Simulation summary

Im-3m Fe(110) on I-42d CuAlSe2(110) | r2SCAN+rVV10 (remark: this method failed a lab check: work of separation) | work of separation: 2.09 J/m²